First-principles data

| formula | space group | system | functional | result |
|---|---|---|---|---|
| BaPdTe | I41md | vacancy on the tellurium sublattice, in the growth limit that most favours this defect | r2SCAN+rVV10 with HSE06 band edges | ΔEf(q = +2) with the Fermi energy at the VBM 2.52 eV; ΔEf(q = +1) with the Fermi energy at the VBM 2.27 eV; ΔEf(q = 0) with the Fermi energy at the VBM 1.58 eV |
| B3AsO6 | C2 | T = 300 K | r2SCAN meta-GGA | median speed of heat-carrying phonons along the lowest-κ direction 2.2 km s⁻¹; τ_median of heat carriers along the axis of smallest κ 2.6 ps |
| Hg2PdPuO6 | C2/m | - | r2SCAN shifted to the HSE06 gap | principal refractive index at 589 nm (axis close to the bc-plane normal) 3.02; n(589 nm) at 23° from c 3.49; principal refractive index at 589 nm (22° from b) 3.58 |
| C4H5BK2O7 | P212121 | - | r2SCAN+rVV10 | electron density-of-states effective mass 35 m₀; CB effective density of states at room temperature 5.1e+21 cm^-3; energy distance from the lowest conduction band to the next 0.00 eV; valence-band hole effective mass 21 m₀; density-of-states mass md* for holes 12 m₀; effective density of states in the valence band at room temperature 1e+21 cm^-3 |
| A15 Ti3Pd | - | - | PET-OMat-S (machine-learned potential) | volume 16 Å^3/atom |
| LaAu4Sb | F-43m | - | PET-OMat-S (machine-learned potential) | volume 22 Å^3/atom |
| CuIn2Se3Cl | Cm | - | r2SCAN+D3(BJ)-ATM | effective mass of electrons 0.16 m₀ |
| Pt2B | Pnnm | at 4 GPa | DFT (PBEsol) | D(E) averaged from about 0.2 eV below to about 0.2 eV above EF 0.250 states/eV per atom |
| Al2TiCl8 | C2/c | - | r2SCAN+U+rVV10 | Al a-axis RMS displacement at 298 K 0.149 Å; rms displacement u_rms of Al along [010] at T = 298 K 0.163 Å; u_rms,∥c(Al, 298 K) 0.130 Å; Ti a-axis RMS displacement at 298 K 0.159 Å; rms displacement u_rms of Ti along [010] at T = 298 K 0.154 Å; u_rms,∥c(Ti, 298 K) 0.123 Å |
| FeHfSbO6 | P42nm | (110) face, outermost layer 3 O, subsurface Fe2Hf2Sb2O6, from the bulk band edges | r2SCAN+U | surface ionization potential 8.0 eV |
| Y2AuN | Cmcm | - | r2SCAN meta-GGA | magnetic transition temperature from mean-field theory (MFT) 80 K; Curie-Weiss temperature θCW 78 K |
| Pb2AlTaO6 | Fm-3m | - | r2SCAN meta-GGA | volume 12 Å^3/atom |